HSE06 gives interstitial H in SrHfSi3O9 (P-6c2) a (−/+) defect level above the top of the valence band of 4.32 eV and a (−/+) defect level below the bottom of the conduction band of 2.23 eV.
r2SCAN gives the fluorine-niobium pair (F_O–Nb_Hf) in monoclinic hafnium oxide a (+/2+) defect level above the top of the valence band of 2.81 eV and a (0/+) defect level above the top of the valence band of 3.36 eV.
DD-RSH-CAM predicts that the hydrogen interstitial in Ruddlesden-Popper strontium orthotitanate has a (−/+) defect level above the top of the valence band of 4.33 eV and a (−/+) defect level below the bottom of the conduction band of 0.50 eV.
PBE0 gives the boron-fluorine pair (B_Be–F_O) in wurtzite beryllium oxide (#186) (remark: B_Be–F_O(-3) can rearrange into a lower defect; B_Be–F_O(-4) can rearrange into a lower defect; B_Be–F_O(-4) may not be converged; B_Be–F_O can rearrange into a lower defect) a (4−/3−) defect level above the top of the valence band of 9.03 eV.
r2SCAN gives O on N's site next to P on Si's site in β-Si3N4 (P63/m) a (0/2+) defect level above the top of the valence band of 1.16 eV and a (2−/0) defect level above the top of the valence band of 3.86 eV.
HSE06 gives the tin vacancy in RbSn2P3O12 (#148) (Wyck. 6c, x/a = 0, y/b = 0, z/c = 0.34) a (3−/2−) defect level above the top of the valence band of 3.41 eV, a (3−/2−) defect level below the bottom of the conduction band of 2.29 eV, a (4−/3−) defect level above the top of the valence band of 3.52 eV and a (4−/3−) defect level below the bottom of the conduction band of 2.18 eV.
HSE06 predicts that a chromium-on-hafnium substitution in HfBa2Se2S2 (#139) has a (−/0) defect level above the top of the valence band of 0.16 eV and a (−/0) defect level below the bottom of the conduction band of 1.24 eV.